(Ta₂O₅)₀.₆₅(Sc₂O₃)₀.₃₅ glass
functional: r²SCAN+rVV10
remark: a learned potential made the glass
ρ: 6.79 g/cc

(HfO₂)₀.₇₂₆(Ta₂O₅)₀.₁₄(Nb₂O₅)₀.₀₈₃(Al₂O₃)₀.₀₅₁ glass
functional: r²SCAN+rVV10
remark: a learned potential made the glass
ρ: 8.060 g/cc
Young's modulus of elasticity: 127.085 GPa
average coordination number of the cations: 6.134
average bond length: 2.048 Å
energy of formation ΔEf: -3.386 eV atom⁻¹

MnCo4Al5 (P4/m)
functional: DFT-r2SCAN
mass density: 5.94 g/cc
energy relative to competing phases: 30 meV atom⁻¹
crystal binding energy relative to isolated atoms: 4.47 eV atom⁻¹
N(EF): 0.26 per eV per atom

Sc₄Se₃S₂ (C2/m)
functional: r²SCAN+rVV10
mass density: 4.18 g/cc
energy relative to competing phases: 40 meV atom⁻¹
crystal binding energy relative to isolated atoms: 5.50 eV atom⁻¹
N(EF): 0.41 per eV per atom

zinc titanium nitride (ZnTi₆N₄) (P-3m1)
functional: DFT-r2SCAN
mass density: 5.34 g/cc
energy relative to competing phases: 65 meV atom⁻¹
crystal binding energy relative to isolated atoms: 5.92 eV atom⁻¹
N(EF): 0.56 per eV per atom

lanthanum scandium germanide (LaScGe) (I4/mmm)
functional: DFT-PBEsol
mass density: 5.72 g/cc
energy relative to competing phases: 9 meV atom⁻¹
N(EF): 1.35 per eV per atom

V₈La₄Li₆NaO₂₄ (Pmm2)
functional: DFT-r2SCAN
mass density: 5.08 g/cc
energy relative to competing phases: 89 meV atom⁻¹
crystal binding energy relative to isolated atoms: 5.88 eV atom⁻¹
N(EF): 0.10 per eV per atom

CaSrC₂O₆ (R-3)
functional: DFT-HSE06
mass density: 3.062 g/cc
mean nearest-neighbour distance: 1.519 Å
lattice parameter a: 5.119 Å
lattice constant c: 17.75 Å
average distance between Ca and its 6 nearest neighbours: 2.356 Å
average distance between Sr and its 6 nearest neighbours: 2.549 Å

scandium aluminum nitride (ScAl₂N₃) (P6₃/mmc)
functional: DFT-r2SCAN
mass density: 4.16 g/cc
energy relative to competing phases: 271 meV atom⁻¹
crystal binding energy relative to isolated atoms: 5.81 eV atom⁻¹

Sc-Hf-Zr compound Sc₉HfZr₂ (Immm)
functional: DFT-r2SCAN
mass density: 4.410 g/cc
mean nearest-neighbour distance: 3.221 Å
lattice parameter a: 4.611 Å
unit cell dimension b: 9.031 Å
lattice constant c: 13.84 Å
average distance between Zr and its 12 nearest neighbours: 3.242 Å

amorphous Ge6Te60Se34
functional: r²SCAN+rVV10
remark: a learned potential made the glass
ρ: 5.21 g/cc

bismuth copper telluride (BiCuTe₂) (Pnma)
functional: r²SCAN+rVV10
mass density: 7.38 g/cc
energy relative to competing phases: 50 meV atom⁻¹
crystal binding energy relative to isolated atoms: 3.06 eV atom⁻¹

barium strontium chromium oxide (BaSr₂Cr₂O₈) (C2)
functional: r²SCAN+U
mass density: 4.86 g/cc

Ta8Co (I4/mmm)
functional: DFT-r2SCAN
mass density: 16.1 g/cc

potassium manganese bromide (K₄MnBr₆) (R-3c)
functional: DFT-r2SCAN
mass density: 3.19 g/cc
energy relative to competing phases: -2 meV atom⁻¹
crystal binding energy relative to isolated atoms: 3.12 eV atom⁻¹
experiment: density 3.18 g/cm³ (K4CdCl6 type, powder, 298 K, pycnometry and X-ray)

Ag₁₈Ge₁₇Sb₁₇Se₄₈ glass
functional: r²SCAN+rVV10
remark: a learned potential made the glass
ρ: 5.652 g/cc
Young's modulus of elasticity: 26.845 GPa
mean coordination number: 3.513
average bond length: 2.623 Å
energy of formation ΔEf: -0.128 eV atom⁻¹

hafnium zirconium nitride (HfZrN₂) (P4/mmm)
functional: DFT-r2SCAN
mass density: 10.46 g/cc
energy relative to competing phases: 64 meV atom⁻¹
crystal binding energy relative to isolated atoms: 7.31 eV atom⁻¹
N(EF): 0.31 per eV per atom

Mo₂O₅P (I4₁/amd)
functional: r²SCAN+U
mass density: 4.99 g/cc
energy relative to competing phases: 172 meV atom⁻¹

La-Ni-Ir compound LaNi₂Ir₃ (P6/mmm)
functional: DFT-r2SCAN
mass density: 14.23 g/cc
energy relative to competing phases: -30 meV atom⁻¹
crystal binding energy relative to isolated atoms: 6.22 eV atom⁻¹
N(EF): 0.78 per eV per atom

vanadium gallium fluoride (VGaF₃) (Pm-3m), (001)-plane biaxial strain: +1%
functional: DFT-HSE06
mass density: 4.077 g/cc
mean nearest-neighbour distance: 2.251 Å
d_min(F–first shell): 2.064 Å
first-shell F bond distance (max.): 2.094 Å
strain along the (001) plane normal: -0.441 %

sodium lead nickel oxide (Na₂PbNiO₄) (Pbcm)
functional: r²SCAN+U
mass density: 6.50 g/cc
energy relative to competing phases: 36 meV atom⁻¹

In₃Ga₂As₂Bi₃ (R3m)
functional: DFT-r2SCAN
mass density: 6.577 g/cc
mean nearest-neighbour distance: 2.659 Å
lattice parameter a: 4.482 Å
lattice constant c: 54.88 Å
⟨dNN⟩ (Bi site, 4-fold coordination): 2.799 Å

thorium manganese silicide (ThMn₂Si₂) (I4/mmm)
functional: DFT-r2SCAN
mass density: 7.49 g/cc
energy relative to competing phases: -104 meV atom⁻¹
crystal binding energy relative to isolated atoms: 4.98 eV atom⁻¹
N(EF): 0.36 per eV per atom

Si₀.₆₇Al₀.₂₃Zr₀.₁O₁.₂₅₇N₀.₄₁₉ glass
functional: r²SCAN+rVV10
remark: a learned potential made the glass
ρ: 2.955 g/cc
Young's modulus of elasticity: 122.877 GPa
average coordination number of the cations: 4.266
average bond length: 1.766 Å
energy of formation ΔEf: -2.530 eV atom⁻¹